Calculated properties

Within r2SCAN, Ga2Pt4CrSc in P4/mmm is found to have a slope of ln(magnetic moment) vs. ln(volume) of 0.57 and a bulk modulus of 185 GPa.